According to PBEsol+DMFT, AgCu6Ni (space group No. 25) (ε_biax = +1% in the (010) plane) has a linear specific heat coefficient γ of 10.280 mJ/(mol K²).
According to PBEsol+DMFT, AlCoRu (space group No. 156) has a linear specific heat coefficient γ of 20.226 mJ/(mol K²).
At the PBEsol+DMFT level, Fe4MoTa (space group No. 164) (ε_biax = +1.2% in the (0001) plane) shows a linear specific heat coefficient γ of 33.114 mJ/(mol K²).
According to PBEsol+DMFT, NiPd2Ta (space group No. 139) has a linear specific heat coefficient γ of 3.996 mJ/(mol K²).
At the PBEsol+DMFT level, S4SnV (space group No. 12) shows a linear specific heat coefficient γ of 17.484 mJ/(mol K²).
At the PBEsol+DMFT level, Cr3Ir2PdZr6 (space group No. 65) shows a linear specific heat coefficient γ of 47.04 mJ/(mol K²).
At the PBEsol+DMFT level, CNSi2V4 (space group No. 164) shows a linear specific heat coefficient γ of 16.424 mJ/(mol K²).
At the PBEsol+DMFT level, YCo2P2 (space group I4/mmm) (-2.4% biaxial strain in the (100) plane, other dimensions held) shows a linear specific heat coefficient γ of 23.975 mJ/(mol K²).
According to PBEsol+DMFT, L12 Ni3Pt (ε_biax = +1% in the (001) plane) has a linear specific heat coefficient γ of 42.36 mJ/(mol K²).
According to PBEsol+DMFT, Hf7Mo (space group No. 139) has a linear specific heat coefficient γ of 29.312 mJ/(mol K²).
According to PBEsol+DMFT, AlNbZr (space group No. 194) has a linear specific heat coefficient γ of 3.285 mJ/(mol K²).
At the PBEsol+DMFT level, Ge2NiY6 (space group No. 189) (ε_biax = -2% in the (10-10) plane) shows a linear specific heat coefficient γ of 27.783 mJ/(mol K²).
According to PBEsol+DMFT, Nb6C3N (space group R3) has a linear specific heat coefficient γ of 15.69 mJ/(mol K²).
According to PBEsol+DMFT, Co3CuPt4 (space group No. 123) has a linear specific heat coefficient γ of 150.00 mJ/(mol K²).
At the PBEsol+DMFT level, BiHfNi (space group No. 216) (ε_biax = -3% in the (110) plane) shows a linear specific heat coefficient γ of 3.879 mJ/(mol K²).
At the PBEsol+DMFT level, Au2TiZn (space group No. 123) (in the unit cell of ScAu2Zn) shows a linear specific heat coefficient γ of 18.064 mJ/(mol K²).
At the PBEsol+DMFT level, CoGaMg (space group No. 107) (in the unit cell of MgRuGa) shows a linear specific heat coefficient γ of 19.779 mJ/(mol K²).
At the PBEsol+DMFT level, NbCo5 (space group Cmmm) shows a linear specific heat coefficient γ of 58.278 mJ/(mol K²).
At the PBEsol+DMFT level, FeOSc3 (space group No. 221) shows a linear specific heat coefficient γ of 73.95 mJ/(mol K²).
According to PBEsol+DMFT, the (100) face of MgNiP (space group No. 129) (7.5 Å thick) has a linear specific heat coefficient γ of 5.133 mJ/(mol K²).
According to PBEsol+DMFT, C5Si3VW (space group No. 156) has a linear specific heat coefficient γ of 6.61 mJ/(mol K²).
According to PBEsol+DMFT, Hf2N4NbTa (space group No. 156) has a linear specific heat coefficient γ of 6.104 mJ/(mol K²).
According to PBEsol+DMFT, Fe3Sn (space group No. 221) has a linear specific heat coefficient γ of 119.60 mJ/(mol K²).
According to PBEsol+DMFT, LaCo3Al2 (space group P6/mmm) has a linear specific heat coefficient γ of 30.324 mJ/(mol K²).